First-principles data

r2SCAN run on K2Hg3F8 in C2/m, #12 finished: unit-cell volume (26 atoms) = 501.8 Å³
Stillinger-Weber (force field) run on Hg2Zn3S5 in R3m finished: cell volume V (hexagonal axes) = 654.2 Å³, number of formula units Z = 3, volume per atom = 21.81 Å³